DFT results

When YZr5Zn6 (space group Immm) is calculated with r²SCAN, the absorptive part of the interband relative permittivity at 3 eV is 15 and the absorptive part of the interband relative permittivity at 5 eV is 6.3.